According to r2SCAN, KS2Y (No. 164) has a strong-absorption onset (α = 10 μm⁻¹) of 3.611 eV, an optical reflectivity at a wavelength of 589 nm of 15.83 %, a n at 589 nm of 2.321, a k (589 nm) of 0.000, a n at 193 nm of 2.560 and a k (193 nm) of 1.598.